Simulation summary

## ScCr2N3 (P-3m1)
r2SCAN+rVV10 results
calculated band gap: 1.3 eV